Simulation summary

Ac$_2$SbH$_3$ in No. 12 was studied in DFT-r2SCAN, where its field gradient Vzz (Sb) equals 4.92 ×10²¹ V/m², its field gradient's asymmetry (Sb) equals 0.23, its quadrupole coupling size (Sb) equals 64.6 MHz and its highest NQR line (Sb) equals 19.2 MHz.
Within DFT-r2SCAN, TlBa$_2$NbO$_6$ in No. 87 is found to have a distance to the next valence band of 0.00 eV.
Within an independent-particle absorption spectrum (r2SCAN, shifted to HSE06's gap), Nb$_9$O$_{21}$(AsO$_4$) in No. 82 (gap: HSE06, wavelength: 589, thickness: 500) is found to have a theoretical height of the onset of absorption above the band gap of 0.53 eV, a refractive index at 589 nm of 2.25 and a birefringence at 589 nm of 0.020.
NaCuZr$_2$Se$_5$ in No. 63 was studied in DFT-r2SCAN, where its energy above hull equals 0.0 meV/atom, its cohesive energy equals 4.59 eV/atom and its density equals 5.09 g/cm³.
Within DFT-r2SCAN, MgMnRu$_2$ in No. 123 is found to have a mean Bader charge (Mg) of 1.57 e, a mean Bader charge (Mn) of 0.70 e and a mean Bader charge (Ru) of -1.13 e.
Within r2SCAN+rVV10, BiIn$_2$Te$_3$ in No. 71 is found to have an absorption of a small sphere in water (400 to 700 nm) of 12 μm²/μm³ and an absorption of a small sphere in water (700 to 1350 nm) of 4.2 μm²/μm³.
Within r2SCAN+rVV10, Mg$_3$In$_2$S$_6$ in No. 146 (at 300 kelvin) is found to have a lattice thermal conductivity (a) of 3.8 W/(m K), a lattice thermal conductivity (b) of 3.8 W/(m K) and a lattice thermal conductivity (c) of 4.4 W/(m K).
PoO(TeO$_3$) in No. 15 was studied in r2SCAN+rVV10, where its formation energy equals -1.12 eV/atom.
Within GW (G₀W₀@r2SCAN), Ba$_4$Sn$_3$O$_{10}$ in No. 139 is found to have a theoretical band gap of 3.53 eV.
MgHg2CdS4 in I-42m was studied in DFT-r2SCAN, where its Frohlich mass (hole) equals 0.66 m_e and its Frohlich mass (electron) equals 0.14 m_e.
Within DFT-r2SCAN, RbEuIrH6 in F-43m is found to have an electron density of states mass of 1.0 m_e, an effective density of conduction states at 300 K of 2.7e+19 per cm³, a distance to the next conduction band of its spin of 1.39 eV, a distance to the conduction bottom of the other spin of 0.17 eV, a distance to the next valence band of its spin of 0.00 eV and a distance to the valence top of the other spin of 2.69 eV.
Within DFT-PBEsol, layered hexagonal MgMoN$_2$ (-2% uniaxial strain parallel to [0001]) is found to have a lowest optical phonon at the zone centre (negative if imaginary) of 129.3 cm⁻¹, a mean lattice thermal conductivity at 300 K of 59.86 W/(m K), a lattice thermal conductivity across the c axis at 300 K of 72.54 W/(m K), a lattice thermal conductivity along the c axis at 300 K of 34.50 W/(m K) and a mean lattice thermal conductivity at 300 K with a single isotope of each element of 75.14 W/(m K).
Li2ZnGeS2Se2 in C2 was studied in PET-OMAD-S (machine-learned potential), where its lowest optical phonon at the zone centre (negative if imaginary) equals 79.73 cm⁻¹.
Within DFT-r2SCAN, Sr$_2$ZnPBi in No. 36 (remark: doubtful: the gap is so narrow that the bands may be crossed or inverted) is found to have a theoretical band gap of 0.03 eV.
C$_4$H$_{14}$MgN$_2$O$_{10}$P$_2$ in No. 4 was studied in r2SCAN+rVV10 shifted to the HSE06 gap, where its refractive index at 589 nm (along a) equals 1.55, its refractive index at 589 nm (along b) equals 1.60 and its refractive index at 589 nm (along c) equals 1.66.
Sc$_6$Ge$_2$AsS$_3$ in No. 12 was studied in DFT-r2SCAN, where its reflectance (450 nm) equals 36 %, its reflectance (550 nm) equals 41 %, its reflectance (633 nm) equals 42 % and its reflectance (650 nm) equals 42 %.